Computed values

CsFe(SO4)2 (P-3) | r²SCAN+U | rms displacement along one axis at 0 K (Cs) 0.049 Å | rms displacement along one axis at 0 K (Fe) 0.042 Å | rms displacement along one axis at 0 K (S) 0.042 Å | rms displacement along one axis at 0 K (O) 0.063 Å
KMnP (P4/nmm) | r²SCAN+rVV10 shifted to the HSE06 gap | refractive index at 589 nm (across c) 3.33 | refractive index at 589 nm (along c) 2.77
AgIn3Sb2Te2 (P-4m2) | r²SCAN + SOC (remark: The undoped crystal's own electrons and holes change the coefficient by 10 μV/K or more up to 10¹⁹ per cm³ at 300 K, up to 10¹⁹ at 600 K and up to 10²⁰ at 900 K, and the second set's often at heavier doping and lower temperature too. Those values, of which some even have their sign reversed, hang on the gap, and on giving electrons and holes the same relaxation time. r2SCAN usually makes a gap too narrow. HSE06 gives these bands a gap of 0.27 eV) | undoped Seebeck coefficient (300 K) -78 μV/K | undoped Seebeck coefficient (600 K) -72 μV/K | undoped Seebeck coefficient (900 K) -88 μV/K
LuScN2 (R-3m) | DFT (r2SCAN) | formation energy -2.10 eV/atom
CsRbLi2Hg2S4 (Cmm2) | DFT (r2SCAN) | density 4.676 g/cm³ | mean distance to the nearest neighbour 2.608 Å | lattice constant a 6.177 Å | lattice constant b 14.25 Å | lattice constant c 6.146 Å | mean distance from the S site to its 3 nearest neighbours 2.461 Å
TaI2Cl2 (Immm), interstitial H | r²SCAN+rVV10 with HSE06 band edges (remark: further charges may be stable) | transition level above valence band (+1/0) 1.14 eV | transition level below conduction band (+1/0) 0.86 eV
tetragonal CuInSe2(103)/tetragonal CuGaTe2(103), fit 2 | r²SCAN+rVV10 | work of separation 1.37 J/m² | shortest distance across 2.39 Å | interface dipole 0.38 eV
LaNi3Zn2 (P6/mmm) | DFT (r2SCAN) | nearest neighbours (Ni–Zn) 2.44 Å | nearest neighbours (Ni–Ni) 2.48 Å | nearest neighbours (La–Ni) 2.82 Å
Fe2MnAl (I4/mmm) | DFT (r2SCAN) | formation energy -0.10 eV/atom
NaInTe2 (I-42d) | DFT (r2SCAN) | electronic permittivity by r2SCAN 5.73
Co(H2PO4)2·2H2O (P21/c) | r²SCAN+U+rVV10 | energy above hull 0.0 meV/atom | density 2.61 g/cm³
CuPtCl4 (C2/c) | r²SCAN+rVV10 | electron density of states mass 7.0 m_e | effective density of conduction states at 300 K 4.7e+20 per cm³ | distance to the next conduction band of its spin 0.00 eV | hole mass 1.9 m_e | hole density of states mass 1.8 m_e | effective density of valence states at 300 K 6.2e+19 per cm³